Calculated properties

We ran r2SCAN+rVV10 on rock salt PbTe (space group Fm-3m) and found that its volume of the unit cell (Z = 4) is 273.5 Å³.
We ran r2SCAN+SOC on ZrHf2C (space group C2/m) and found that its cell volume V is 147.9 Å³ and its number of atoms in the cell is 8.
We ran MACE-MPA-0 (machine-learned potential) on M-TaTbO4 and found that its volume of the unit cell (Z = 4) is 305.5 Å³ and its volume per atom is 12.73 Å³.
When InFe2O4 (space group R-3m) is calculated with PET-OMat-S (machine-learned potential), the unit cell volume (hexagonal axes, Z = 3) is 261.7 Å³.